DFT results

Within r2SCAN with HSE06 band edges, Si on Sb's site in BaNbSbO6 (space group P-31c) (remark: further charges may be stable) is found to have an E_ZPL (electron capture, initial charge 0) of 2.75 eV, a lattice reorganization energy λ (e⁻ capture, initial q = 0) of 1.76 eV, an average phonon energy ⟨ħω⟩ for electron trapping at a defect of charge 0 of 69 meV, a Huang–Rhys factor S (lower bound, electron capture, q = 0) of 25.4, a classical CC-diagram barrier to nonradiative electron trapping by a defect of charge 0 of 0.14 eV and an emission maximum assuming radiative electron capture by a center of charge 0 of 0.99 eV.